Computed values

Q: What does r2SCAN meta-GGA give for ordered Ga1.5Al0.5O3 (P-1)?
A: The average total dielectric constant (electronic + ionic) is 10.2, the average polar phonon energy is 78 meV and the average phonon energy is 52 meV.

Q: What does r2SCAN meta-GGA give for IrSb2 (P2_1/c)?
A: The average total dielectric constant (electronic + ionic) is 29.5, the average polar phonon energy is 23 meV and the average phonon energy is 19 meV.